Task: estimate the PBEsol result for InAl4As4Sb (space group R3m).
Answer: cell volume V (hexagonal axes) 755.0 Å³ and number of atoms in the cell 30

Task: estimate the r2SCAN result for HgGe2SnSe4 (space group Cmmm).
Answer: cell volume (Z = 2) 382.2 Å³

Q: What does PBEsol give for Ag2CdSnTeS2Se (space group Cm)?
A: The conventional cell volume is 425.0 Å³, the number of atoms in the cell is 16 and the volume per atom is 26.56 Å³.

Q: What does r2SCAN give for the iridium palladium nickel germanide IrPd2NiGe2 (space group P21/m)?
A: The volume of the conventional unit cell is 174.8 Å³ and the number of formula units Z is 2.

Q: What does LDA give for Bi2SbTe3 (space group P-3m1)?
A: The unit cell volume is 184.5 Å³ and the number of atoms in the cell is 6.

Q: What does MS1 give for the lanthanum gold silicide La2AuSi3 (space group P-6m2)?
A: The cell volume V (Z = 1) is 133.8 Å³.

Q: What does PBEsol give for InMo (space group Pm-3m)?
A: The cell volume V (2 atoms) is 34.70 Å³.

Task: estimate the r2SCAN+rVV10 result for the francium indium bromide Fr2InBr5 (space group P4/mmm).
Answer: unit cell volume 325.8 Å³, number of formula units Z 1 and volume per atom 40.72 Å³

Q: What does r2SCAN give for NaAg7Cr8Zr8S32 (space group Fmm2)?
A: The unit cell volume (224 atoms) is 4637 Å³.

Task: estimate the HSEsol result for the barium calcium rhodium germanide BaCaRh6Ge4 (space group P6/mmm).
Answer: volume of the conventional unit cell 205.3 Å³ and number of formula units Z 1

Q: What does r2SCAN give for Ti2Cu2In intermetallic (space group P4/mbm)?
A: The conventional cell volume (Z = 2) is 155.9 Å³ and the volume per atom is 15.59 Å³.

Q: What does r2SCAN+rVV10 give for Mg12SbTe10I (space group P-42m)?
A: The unit-cell volume is 809.3 Å³ and the number of atoms in the cell is 24.